Calculated properties

Crystal  Space group  Case  Method  Remark  Result
CrPd4  I4/m, tetragonal  (001) surface plane, 3.9 Å thick layer  DFT-r2SCAN  not the ground state  density of states N(E) averaged over approximately EF ± 0.2 eV 1.249 states/eV per atom; spin polarisation near the Fermi level 62.32 %; maximum atom-resolved spin moment 3.609 Bohr magnetons
C4H2N5O6Rb  Pc, monoclinic  -  r²SCAN+rVV10  -  elastic constant C44 8.1 GPa; elastic constant C55 10.5 GPa; elastic constant C66 20.9 GPa; elastic constant C15 4.3 GPa; elastic constant C25 3.4 GPa; elastic constant C35 8.8 GPa